Computed values

r2SCAN run on NbPt5Al (P4/mmm) finished: plasma frequency = 3.22 eV, rms Fermi velocity = 5.38 ×10⁵ m/s, resistivity times mean free path = 30.8 ×10⁻¹⁶ Ω m², lowest plasma frequency = 2.32 eV, highest plasma frequency = 3.58 eV, resistivity times mean free path along best axis = 24.3 ×10⁻¹⁶ Ω m²
r2SCAN run on LaRhAl4 (#63) finished: plasma frequency = 4.29 eV, rms Fermi velocity = 6.43 ×10⁵ m/s, resistivity times mean free path = 18.3 ×10⁻¹⁶ Ω m², lowest plasma frequency = 2.63 eV, highest plasma frequency = 5.40 eV, resistivity times mean free path along best axis = 11.2 ×10⁻¹⁶ Ω m²